We ran r2SCAN+rVV10 on Cr$_2$WSe$_5$ [P312, #149] (remark: the magnetic order is undecided) and found that its magnetic moment per formula unit is 6.02 μB. We ran r2SCAN on Pr2O2Se [P-3m1] (remark: 4f moments left out) and found that its magnetic moment is 0.00 μB per formula unit. When RbGeVCl$_6$ [P312, #149] is calculated with HLE16 (remark: another spin order may be lower), the total spin moment per formula unit is 2.00 μB. When CrIr$_2$Zn [P4/mmm, #123] is calculated with r2SCAN, the total magnetic moment is 0.00 μB/formula unit. We ran r2SCAN on Co$_2$ZnGa [I4/mmm, #139] and found that its total spin moment is 0.00 μB per formula unit. When Cd$_3$GaSb$_3$ [P$\bar{6}$m2, #187] is calculated with r2SCAN+rVV10, the magnetic moment is 0.00 μB/formula unit. When MnFePd$_3$Pt$_3$ [Amm2, #38] is calculated with PBEsol (remark: another spin order may be lower), the net magnetic moment is 8.72 μB/formula unit. We ran r2SCAN+rVV10 on Ca$_3$H$_2$F$_4$ [P$\bar{3}$m1, #164] and found that its total spin moment per formula unit is 0.00 μB.